crystal  space group  functional  result
Ba2CuHfS5  Cmc21  r2SCAN+rVV10  unit cell volume 869.4 Å³; number of formula units Z 4
GeSi9C10  P3m1  HSE06  conventional cell volume 208.8 Å³; number of formula units Z 1
KSn2  P63/mmc  r2SCAN  cell volume V (12 atoms) 373.8 Å³; volume per atom 31.15 Å³
ZrB3  P-3m1  r2SCAN  unit cell volume 763.2 Å³; number of formula units Z 20